DFT (PBEsol) run on SnGe in P63mc finished: unit cell volume (4 atoms) = 113.8 Å³